Calculated properties

1. NaBC (P-6m2, No. 187): r²SCAN volume of the conventional unit cell 28.38 Å³, number of formula units Z 1, volume per atom 9.462 Å³
2. SFWO (P21/c, No. 14): r²SCAN+U volume of the conventional unit cell 253.4 Å³, number of formula units Z 2
3. Zr4PtNi (P4/mmm, No. 123): HSE volume of the conventional unit cell 115.2 Å³, number of formula units Z 1
4. TiO2 (P42/nmc): PBE+U volume of the conventional unit cell (6 atoms) 61.61 Å³
5. Tm3Mn2C6 (P63/m): GGA-PBE volume of the conventional unit cell 273.2 Å³, number of formula units Z 2
6. W3Fe3C (Fd-3m, No. 227): r²SCAN volume of the conventional unit cell (112 atoms) 1396 Å³
7. nickel disulphide (R-3m, No. 166): LDA volume of the conventional unit cell (hexagonal axes) 145.0 Å³, number of atoms in the cell 9, volume per atom 16.11 Å³
8. BiBr3 (R-3): MACE-MPA-0+D3(BJ) (machine-learned potential) volume of the conventional unit cell (hexagonal axes) 851.6 Å³, number of formula units Z 6
9. InScN2 (I-42d, No. 122): GGA-PBEsol volume of the conventional unit cell 236.1 Å³, number of atoms in the cell 16
10. In3GaAsSb3 (R3m, No. 160): r²SCAN volume of the conventional unit cell (hexagonal axes) 766.9 Å³, number of formula units Z 3, volume per atom 31.95 Å³
11. Nb3Co2Rh (Cm, No. 8): r²SCAN volume of the conventional unit cell (24 atoms) 348.8 Å³
12. Al5As2Sb3 (R3m, No. 160): MACE-MPA-0 (machine-learned potential) volume of the conventional unit cell (hexagonal axes) 812.4 Å³, number of formula units Z 3
13. Ta3MoRu4Au4 (Imm2): GGA-PBEsol volume of the conventional unit cell 381.6 Å³, number of atoms in the cell 24
14. CoNiSi4 (P4/mmm): PET-OMat-S (machine-learned potential) volume of the conventional unit cell 77.64 Å³, number of formula units Z 1
15. CdHg4SSe4 (Imm2, No. 44): PET-OMAD-S (machine-learned potential) volume of the conventional unit cell 559.1 Å³, number of formula units Z 2
16. HoBS3 (P63/m): r²SCAN+rVV10 volume of the conventional unit cell (Z = 2) 217.8 Å³
17. Pd2AuAgSn4 (P-3m1, No. 164): r²SCAN volume of the conventional unit cell 171.4 Å³, number of atoms in the cell 8
18. AgPbBiSe3 (P3m1, No. 156): r²SCAN+rVV10 volume of the conventional unit cell 156.2 Å³, number of atoms in the cell 6
19. In6GaAs7 (R3, No. 146): SevenNet-l3i5+D3(BJ) (machine-learned potential) volume of the conventional unit cell (hexagonal axes) 1165 Å³, number of atoms in the cell 42
20. NiCrF6 (R-3, No. 148): r²SCAN (remark: not the ground state) volume of the conventional unit cell (hexagonal axes) 272.0 Å³, number of atoms in the cell 24, volume per atom 11.34 Å³
21. TcO3 (Pnma): r²SCAN volume of the conventional unit cell (Z = 4) 200.8 Å³
22. CsNbB2O6 (Pmn21, No. 31): GGA-PBE volume of the conventional unit cell 307.2 Å³, number of formula units Z 2, volume per atom 15.36 Å³
23. Pb4SSeTe2 (Pmm2, No. 25): r²SCAN volume of the conventional unit cell 252.2 Å³, number of formula units Z 1, volume per atom 31.52 Å³
24. BeZnGe2P2As2 (P1, No. 1): LDA volume of the conventional unit cell (Z = 1) 153.5 Å³